r2SCAN+rVV10 predicts that P42/nmc ZrO2(100), distorted by relaxation, on Fm-3m Ag(110) (remark: it rests on a soft mode; an idealized interface; this method failed its lab check) has an inverse interfacial capacitance density in the static limit of 3.9 m²/F and an interface contribution to EOT (relaxed ions) of 1.4 Å.